Computed values

At the r²SCAN+rVV10 with HSE06 band edges level, MoS2/SbI3 bilayer shows an electron barrier from the lower sheet into the upper of -0.116 eV.

At the r²SCAN+rVV10 with HSE06 band edges level, LaOCl/WTe2 bilayer shows an electron barrier from the lower sheet into the upper of 1.39 eV.

At the r²SCAN+rVV10 with HSE06 band edges level, SnSb2Te4/InSe bilayer shows an electron barrier from the lower sheet into the upper of -0.377 eV.

According to r²SCAN+rVV10 with HSE06 band edges, CdCl2/GaS bilayer has an electron barrier from the lower sheet into the upper of -0.0313 eV.

According to r²SCAN+rVV10 with HSE06 band edges, MgCl2/ZrSe3 bilayer has an electron barrier from the lower sheet into the upper of 2.79 eV.

According to r²SCAN+rVV10 with HSE06 band edges, PtSeS on HfSe2 has an electron barrier from the lower sheet into the upper of 0.168 eV.

At the r²SCAN+rVV10 with HSE06 band edges level, GeH/ZrNBr bilayer shows an electron barrier from the lower sheet into the upper of 1.26 eV.

At the r²SCAN+rVV10 with HSE06 band edges level, ZrSe2/MoTe2 bilayer shows an electron barrier from the lower sheet into the upper of -1.060 eV.

At the r²SCAN+rVV10 with HSE06 band edges level, WTeS/TeO2 bilayer shows an electron barrier from the lower sheet into the upper of -1.41 eV.